First-principles data

Compound  Space group  Case  Functional  Result
ordered GeTe0.2Se0.8  #12  -  r2SCAN  formation energy -0.1 eV/atom
ScSiW  #62  -  r2SCAN  volume 17 Å³/atom
SeSn3Te4Y8  #166  -  r2SCAN+rVV10  reflectance (450 nm) 33 %; reflectance (550 nm) 36 %; reflectance (633 nm) 36 %; reflectance (650 nm) 36 %
La2Si2O7  P21/m  (001) surface  r2SCAN  surface energy 0.8 J/m2
Rb2PbCl6 (rubidium hexachloroplumbate(IV))  #225  -  r2SCAN  Debye mean of the sound speeds 1.57 km/s; highest sound speed in any direction 2.70 km/s; lowest sound speed in any direction 1.19 km/s; acoustic impedance of a polycrystal 9.2 MRayl; least lattice thermal conductivity at 300 K by Cahill's model 0.30 W/(m K)
AlCrHf2  #123  -  r2SCAN  absorption of a small sphere in water (400 to 700 nm) 7.9 μm²/μm³; absorption of a small sphere in water (700 to 1350 nm) 3.5 μm²/μm³
BiN  R3m  -  r2SCAN  density 10.21 g/cm³; cohesive energy 2.81 eV/atom
Co4Mn3Si  #139  -  r2SCAN  density of states within about 0.4 eV of the Fermi level 0.559 states/eV per atom; spin polarisation near the Fermi level 67.66 %; largest spin moment on one atom 3.186 μB